Q: What does r2SCAN give for CdHgPd4Y [Cmmm, orthorhombic]?
A: The volume of the unit cell (Z = 4) is 493.4 Å³ and the volume per atom is 17.62 Å³.

Task: estimate the PBEsol result for Cd2SSe [R-3m].
Answer: cell volume V (hexagonal axes) 253.0 Å³ and number of atoms in the cell 12

Q: What does SCAN give for CdLi2Se2SiTe2 [C2, monoclinic]?
A: The unit cell volume (16 atoms) is 428.8 Å³.

Task: estimate the LDA result for Nb2Ta5 [R-3m, rhombohedral].
Answer: conventional cell volume (hexagonal axes) 362.6 Å³, number of atoms in the cell 21 and volume per atom 17.26 Å³

Task: estimate the PBEsol result for Hg2TlAlCl4 [Cm].
Answer: volume of the unit cell 488.1 Å³ and number of formula units Z 2

Q: What does r2SCAN give for In2Se6Zn3 [R3, rhombohedral]?
A: The cell volume (hexagonal axes) is 848.6 Å³ and the number of atoms in the cell is 33.

Task: estimate the r2SCAN result for PSU2 [R-3m, rhombohedral].
Answer: cell volume V (hexagonal axes) 270.0 Å³ and number of formula units Z 3

Task: estimate the r2SCAN result for LiNbO3-type MgO3Ti.
Answer: cell volume V (hexagonal axes, 30 atoms) 305.7 Å³ and volume per atom 10.19 Å³

Task: estimate the HSE06 result for Cu3Au-type Pt3Sc.
Answer: volume of the conventional unit cell 62.48 Å³ and number of formula units Z 1

Q: What does SevenNet-l3i5 (machine-learned potential) give for O2Ti-II?
A: The volume of the unit cell (Z = 4) is 126.3 Å³.

Q: What does r2SCAN give for LaTaO4 [Cmc21]?
A: The conventional cell volume (24 atoms) is 329.0 Å³.

Q: What does OFR2 give for Bi3In4Sb [I4mm, tetragonal]?
A: The volume of the unit cell is 471.6 Å³, the number of formula units Z is 2 and the volume per atom is 29.47 Å³.

Task: estimate the r2SCAN result for KNa2O4P [I-42m, tetragonal].
Answer: unit cell volume (Z = 2) 221.3 Å³ and volume per atom 13.83 Å³

Task: estimate the SCAN result for C5Mo2TaW2 [P3m1, trigonal].
Answer: volume of the conventional unit cell (10 atoms) 105.1 Å³ and volume per atom 10.51 Å³

Task: estimate the r2SCAN result for sulvanite Cu3NbS4 [P-43m].
Answer: unit cell volume (8 atoms) 165.0 Å³

Q: What does r2SCAN give for BaO4SrZr [P-42_1m, tetragonal]?
A: The conventional cell volume (28 atoms) is 453.9 Å³ and the volume per atom is 16.21 Å³.